{"compound": "Fe-Co-Pt-Ni compound Fe6CoPtNi4", "space_group": "Amm2", "method": "EAM (force field)", "bulk modulus [GPa]": 147}
{"compound": "scandium hafnium nitride (Sc4HfN4)", "space_group": "R-3m", "method": "r2SCAN", "bulk modulus [GPa]": 165}
{"compound": "rhombohedral B4C", "space_group": "R-3m", "experimental value": "bulk modulus 234.9 GPa (ceramic, 298 K, ultrasonic)", "method": "r2SCANh", "bulk modulus [GPa]": 238}
{"compound": "Nb3Cu2", "space_group": "I4/mmm", "method": "r2SCAN", "bulk modulus [GPa]": 172}
{"compound": "Ag2Cu2O3", "space_group": "I41/amd", "method": "r2SCAN", "bulk modulus [GPa]": 126}
{"compound": "MgPt3O8", "space_group": "R-3m", "method": "r2SCAN+rVV10", "bulk modulus [GPa]": 84}
{"compound": "La3PtSn", "space_group": "Pnma", "method": "r2SCAN+rVV10", "bulk modulus [GPa]": 52}
{"compound": "Hf3ZnO", "space_group": "Cmcm", "method": "MACE-MPA-0 (machine-learned potential)", "bulk modulus [GPa]": 162}
{"compound": "gadolinium titanium molybdenum oxide (GdTiMoO6)", "space_group": "P21/m", "method": "r2SCAN+U", "bulk modulus [GPa]": 179}
{"compound": "WTeSe", "space_group": "Cm", "method": "r2SCAN+rVV10", "bulk modulus [GPa]": 44}
{"compound": "Y3ScSb4", "space_group": "Cmmm", "method": "r2SCAN+rVV10", "bulk modulus [GPa]": 67}
{"compound": "yttrium zirconium nitride (Y5Zr3N8)", "space_group": "R-3m", "method": "r2SCAN", "bulk modulus [GPa]": 204}